DFT results

Compound & Symmetry & Case & Theory & Lattice thermal conductivity κ$_{L}$ in the a direction [W m⁻¹ K⁻¹] & b-axis lattice thermal conductivity [W m⁻¹ K⁻¹] & Lattice thermal conductivity along the c axis [W m⁻¹ K⁻¹] \\
\hline
lanthanum europium sulfide (La$_{2}$EuS$_{4}$) & I$\bar{4}$2d, no. 122 & at 300 K & r2SCAN meta-GGA & 2.0 & 2.0 & 2.2 \\